| Compound | Symmetry | Case | Theory | Remark | Defect's donor level by HSE06, below the conduction-band bottom [eV] | Defect's deepest level by HSE06, from the nearer band edge [eV] |
|---|---|---|---|---|---|---|
| cubic MgCd3O4 | P-43m | H interstitial (H(i)) | a hydrogen-like model (on r²SCAN's band mass) | a hydrogen-like estimate | 0.03 | 0.03 |